Computed values

When trigonal Be2H2Zr (space group P-3m1) is calculated with r2SCAN meta-GGA, the cell volume (5 atoms) is 41.90 Å³.
We ran r²SCAN+U on monoclinic Cu2O5Se (space group C2/c) and found that its cell volume (32 atoms) is 371.5 Å³ and its volume per atom is 11.61 Å³.
We ran DFT (PBE) on CrTaO4 (space group Cmmm) and found that its cell volume is 133.1 Å³ and its number of atoms in the cell is 12.
We ran r²SCAN+rVV10 on monoclinic C6H12N6O8Pt (space group P2_1/c) and found that its cell volume is 592.7 Å³ and its number of atoms in the cell is 66.
When tetragonal CeK2O8P2 (space group I4_1/amd) is calculated with PBE+D3, the cell volume (Z = 4) is 840.3 Å³ and the volume per atom is 16.16 Å³.
When α-germanium selenide (space group Pnma) is calculated with r²SCAN+D4, the cell volume is 191.6 Å³, the number of formula units Z is 4 and the volume per atom is 23.95 Å³.
When rhombohedral CH3NH3SnI3 (space group R3m) is calculated with r²SCAN+rVV10, the cell volume (hexagonal axes, 36 atoms) is 725.0 Å³ and the volume per atom is 20.14 Å³.
When Ca2Y4SO7 (space group R3m) is calculated with SevenNet-0 (machine-learned potential), the cell volume (hexagonal axes, 42 atoms) is 719.1 Å³.
We ran r2SCAN meta-GGA on orthorhombic AuBrCs3I (space group Imm2) and found that its cell volume is 626.2 Å³ and its number of atoms in the cell is 12.
We ran HISS on Ca3SeSi3 (space group Cmmm) and found that its cell volume is 449.5 Å³, its number of formula units Z is 2 and its volume per atom is 32.10 Å³.
When hexagonal BSiW2 (space group P-6m2) is calculated with r2SCAN meta-GGA, the cell volume is 51.97 Å³ and the number of formula units Z is 1.
We ran HSE03 on cubic Ag7Al8Ni (space group Pm-3m) and found that its cell volume (16 atoms) is 256.6 Å³ and its volume per atom is 16.04 Å³.